Calculated properties

Crystal; Symmetry; Theory; Remark; Total spin moment [μB per formula unit]
NiHfS2Br2; R-3m, No. 166; r²SCAN+rVV10; the magnetic order is undecided; 2.00